DFT-r2SCAN predicts that K$_{2}$SeS$_{2}$O$_{6}$ (P2$_{1}$/c) has a Bader partial charge averaged over K sites of 0.90 e, a Bader partial charge averaged over Se sites of 0.01 e, a Bader partial charge averaged over S sites of 3.27 e and a Bader partial charge averaged over O sites of -1.39 e.
DFT-r2SCAN predicts that BiRh$_{2}$Sc (Fm$\bar{3}$m) has a Bader partial charge averaged over Sc sites of 1.58 e, a Bader partial charge averaged over Rh sites of -0.86 e and a Bader partial charge averaged over Bi sites of 0.15 e.